{"compound": "monoclinic Li2CrUSe4", "space_group": "P2/m", "method": "r2SCAN", "saturation magnetisation μ_0M_s [T]": 0.41, "spin polarization at the Fermi level [%]": 100}
{"compound": "Pu2Br4Cl", "space_group": "R-3m", "method": "r²SCAN+rVV10", "saturation magnetisation μ_0M_s [T]": 0.58, "spin polarization at the Fermi level [%]": 100}